Computed values

monoclinic Y6GaAs2Se3 (space group #12) was studied in DFT-r2SCAN, where its resistivity times mean free path along worst axis equals 39.3 ×10⁻¹⁶ Ω m².

Within DFT-r2SCAN, orthorhombic HfTa14Nb (space group #65) is found to have a resistivity times mean free path along worst axis of 7.62 ×10⁻¹⁶ Ω m².

La2PdCu3Sb4 (space group P-4m2) was studied in DFT-r2SCAN, where its resistivity times mean free path along worst axis equals 101 ×10⁻¹⁶ Ω m².

Within DFT-r2SCAN, tetragonal Ti3CoRh2 (space group #123) is found to have a resistivity times mean free path along worst axis of 25.3 ×10⁻¹⁶ Ω m².

Ir4Au2B3 (space group Amm2) was studied in DFT-r2SCAN, where its resistivity times mean free path along worst axis equals 45.7 ×10⁻¹⁶ Ω m².

tetragonal Ca4Pd3Pt (space group #123) was studied in DFT-r2SCAN, where its resistivity times mean free path along worst axis equals 24.3 ×10⁻¹⁶ Ω m².

SmRhBi (space group Pnma) was studied in DFT-r2SCAN, where its resistivity times mean free path along worst axis equals 27.5 ×10⁻¹⁶ Ω m².

orthorhombic Zr3CSb (space group #63) was studied in DFT-r2SCAN, where its resistivity times mean free path along worst axis equals 38.7 ×10⁻¹⁶ Ω m².

Within DFT-r2SCAN, Mg14ZnSb (space group P-6m2) is found to have a resistivity times mean free path along worst axis of 19.5 ×10⁻¹⁶ Ω m².

Ni8InSn2 (space group Immm) was studied in DFT-r2SCAN, where its resistivity times mean free path along worst axis equals 14.3 ×10⁻¹⁶ Ω m² and its spin polarisation of current equals 15 %.

La6BiP2Te3 (space group C2/m) was studied in r2SCAN+rVV10, where its resistivity times mean free path along worst axis equals 58.4 ×10⁻¹⁶ Ω m².

tetragonal LaRh2GeP (space group #129) was studied in DFT-r2SCAN, where its resistivity times mean free path along worst axis equals 39.5 ×10⁻¹⁶ Ω m².

Within DFT-r2SCAN, Hf3NiIr2Zn2Al (space group Amm2) is found to have a resistivity times mean free path along worst axis of 29.2 ×10⁻¹⁶ Ω m².

Within DFT-r2SCAN, orthorhombic W5Mo (space group #65) is found to have a resistivity times mean free path along worst axis of 9.36 ×10⁻¹⁶ Ω m².

MnPd4Pt (space group Cmmm) was studied in DFT-r2SCAN, where its resistivity times mean free path along worst axis equals 11.6 ×10⁻¹⁶ Ω m² and its spin polarisation of current equals 31 %.

MnP-type ruthenium monophosphide was studied in DFT-r2SCAN, where its resistivity times mean free path along worst axis equals 54.8 ×10⁻¹⁶ Ω m².